## Al2GaP2As (space group I-4m2)
PBE+D3(BJ) results
remark: doubtful
electron effective mass m*: 0.35 m_0

## B1 BaSe, at 2 GPa
DFT (PBEsol) results
lattice thermal conductivity at 300 K, averaged over x, y and z: 10.82 W/m-K
average lattice thermal conductivity of the isotopically pure crystal at 300 K: 11.10 W/m-K

## ordered HgS0.5Se0.5 (space group P3m1)
PET-OMAD-S (machine-learned potential) results
minimum optical phonon frequency ω_min at the Γ point (imaginary modes negative): 20.39 1/cm

## Ni5Be2H2 (space group P4/mmm)
r2SCAN meta-GGA results
theoretical density: 7.43 g/cc
E_compound − E_competing phases: 12 meV/atom
energy of cohesion: 4.15 eV per atom
density of states at the Fermi energy: 0.43 per eV per atom